At the r2SCAN meta-GGA level, Pd8Sb2As in No. 12 shows an electronic density of states N(E_F) with SO coupling of 0.31 per eV per atom.
According to r2SCAN meta-GGA, Ta5Ni4P4 in No. 87 has an electronic density of states N(E_F) with SO coupling of 0.37 per eV per atom and a SOC-corrected cohesive energy of 6.18 eV/atom.
According to r2SCAN meta-GGA, MnPt6Cu in No. 123 has an electronic density of states N(E_F) with SO coupling of 0.84 per eV per atom and a SOC-corrected cohesive energy of 5.06 eV/atom.
According to r2SCAN+rVV10, Zr4AsTe5 in No. 12 has an electronic density of states N(E_F) with SO coupling of 0.37 per eV per atom.